DFT results

[PBE+D3(BJ)] Mo₂PTe₂ [R3̄m, No. 166]: cell volume (hexagonal axes, Z = 3) = 313.9 Å³
[PET-OMAD-S (machine-learned potential)] MgZnMo₂O₈ [P2, No. 3]: unit cell volume = 130.4 Å³, number of formula units Z = 1